Simulation summary

Crystal, Space group, Functional, Formation energy [eV/atom]
NaAg2Bi3S6, "C2/m, No. 12", r²SCAN, -0.49